1. rubidium hexafluorozirconate (Rb2ZrF6) [P3̄m1, trigonal], temperature: 300: self-consistent phonons (a learned potential corrected by r2SCAN, on DFT's structure as the potential relaxed it when warm) lowest static mode wavenumber in the superlattice at 300 K from SCPH using an r2SCAN-corrected machine-learned force field 30 1/cm, static frequency of the softest cell-doubling mode at 300 K (SCPH, r2SCAN-corrected potential) 42 1/cm, lowest static optical phonon frequency at Γ (SCPH, r²SCAN-corrected potential, 300 K) 49 1/cm, anharmonicity score σ^A at 300 K from SCPH using an r2SCAN-corrected MLIP 0.30, vibrational free energy at 300 K from SCPH with an r2SCAN-corrected potential -16.7 meV per atom, vibrational entropy at 300 K by SCPH in a potential corrected to r2SCAN 297.9 J/(mol K)